compound, symmetry, functional, remark, result
CrN2Ta, "P3m1, #156", GGA-PBEsol, -, unit-cell volume 45.51 Å³; number of formula units Z 1
MoCo2Ti, I4/mmm, r²SCAN, -, unit-cell volume 101.7 Å³; number of atoms in the cell 8
MgPrSi2, "I41/amd, #141", r²SCAN, -, unit-cell volume 675.8 Å³; number of atoms in the cell 32
B6Ba2CaO12, "R-3, #148", r²SCAN, -, unit-cell volume (hexagonal axes) 785.0 Å³; number of atoms in the cell 63
GeNi2Si, "Pmc21, #26", r²SCAN, -, unit-cell volume 100.8 Å³; number of formula units Z 2; volume per atom 12.60 Å³
CN4Zr5, "C2/m, #12", r²SCAN, -, unit-cell volume (Z = 2) 245.4 Å³
MgP2Sn, "R3m, #160", SevenNet-0 (machine-learned potential), -, "unit-cell volume (hexagonal axes, 12 atoms) 308.8 Å³"
Ca2PbSe3, "P-3m1, #164", PET-OMAD-S (machine-learned potential), -, unit-cell volume (6 atoms) 158.8 Å³
AgNiO2, "C2/m, #12", SevenNet-l3i5 (machine-learned potential), doubtful: it relaxed to a cell whose proportions differ from the given one's by over 8%, unit-cell volume 89.89 Å³; number of atoms in the cell 8
BrCs6H4I, "C2/m, #12", optB88-vdW, -, unit-cell volume (Z = 2) 909.5 Å³; volume per atom 37.90 Å³
antiperovskite Ca3PbO, Pm-3m, DFT-LDA, -, unit-cell volume 106.3 Å³; number of formula units Z 1; volume per atom 21.26 Å³
CuMgO10Si4, "P4/ncc, #130", r²SCAN, -, unit-cell volume 753.3 Å³; number of atoms in the cell 64
MnCo4Ni, P2/m, SevenNet-0 (machine-learned potential), -, unit-cell volume (Z = 1) 65.85 Å³; volume per atom 10.97 Å³
KO2Sb, "C2/c, #15", GGA-PBEsol, -, unit-cell volume (16 atoms) 297.4 Å³; volume per atom 18.59 Å³
GePt3Se4Te4, "Cm, #8", rVV10, -, unit-cell volume (24 atoms) 592.7 Å³
K2Zn4Mn2Si4O15, Imm2, r2SCAN+U, -, unit-cell volume 740.3 Å³; number of atoms in the cell 54
C25H23NSe, C2, rVV10, -, unit-cell volume (200 atoms) 1882 Å³
Mg5PdYb, "Cmcm, #63", r²SCAN, -, unit-cell volume 623.3 Å³; number of formula units Z 4; volume per atom 22.26 Å³
Sr2Zn3Ge, R-3m, r²SCAN, -, "unit-cell volume (hexagonal axes, 18 atoms) 396.0 Å³"
Ca2CoRuSn4, "Amm2, #38", GGA-PBEsol, -, unit-cell volume (16 atoms) 338.5 Å³
TaW, "Pm, #6", GGA-PBE, -, unit-cell volume (6 atoms) 102.2 Å³
FeNi6, "R-3m, #166", EAM (force field), -, unit-cell volume (hexagonal axes) 230.7 Å³; number of atoms in the cell 21
Ag8Al15Cu8S32Tc, "P-4, #81", r²SCAN, -, unit-cell volume 1261 Å³; number of formula units Z 1
F6LiRbZr, "P-31c, #163", r²SCAN, -, unit-cell volume 308.5 Å³; number of atoms in the cell 18